Computed values

Calculations on Ta2Fe5GaB2 (P4/mbm) with r2SCAN yield a resistivity × MFP, worst axis of 44.2 ×10⁻¹⁶ Ω m² and a spin polarization of the current of 24 %.

Calculations on Y5ScAs6 (C2/m) with r2SCAN yield a resistivity × MFP, worst axis of 91.7 ×10⁻¹⁶ Ω m².